| crystal | space group | method | result |
|---|---|---|---|
| monoclinic SnMo2O6 | P2_1/c, No. 14 | r2SCAN+U+rVV10 | unit cell volume 839.5 Å³; number of atoms in the cell 72 |
| ScInGaAl2N5 | C2221 | HSE06 hybrid DFT | unit cell volume 490.7 Å³; number of formula units Z 4 |
| tetragonal RbKLi2S2 | P4mm, No. 99 | PET-OMat-S+D3(BJ) (machine-learned potential) | unit cell volume 129.9 Å³; number of atoms in the cell 6; volume per atom 21.65 Å³ |
| hexagonal Al3BC | P6_3/mmc, No. 194 | r2SCAN meta-GGA | unit cell volume 123.1 Å³; number of atoms in the cell 10 |
| orthorhombic CdGeO2Cl2 | Pmm2, No. 25 | DFT-LDA | unit cell volume 97.97 Å³; number of formula units Z 1 |
| cubic TiMoCoNi | F-43m, No. 216 | DFT (PBE) | unit cell volume 208.2 Å³; number of formula units Z 4 |
| defect chalcopyrite cadmium thiogallate | I-4, No. 82 | B3LYP | unit cell volume (14 atoms) 340.2 Å³; volume per atom 24.30 Å³ |
| tetragonal Pt2HgIn | I4/mmm, No. 139 | DFT (PBE) | unit cell volume 144.3 Å³; number of atoms in the cell 8 |